Calculated properties

r2SCAN predicts that CuAg14In (Amm2) has a bare plasma frequency ω_pl of 7.27 eV, an rms Fermi velocity ⟨v_F²⟩^(1/2) of 11.6 ×10⁵ m/s, a ρλ of 11.4 ×10⁻¹⁶ Ω m², a lowest plasma frequency ω_p of 7.10 eV, a highest plasma frequency ω_p in any direction of 7.44 eV and a ρλ product along the best axis of 11.0 ×10⁻¹⁶ Ω m².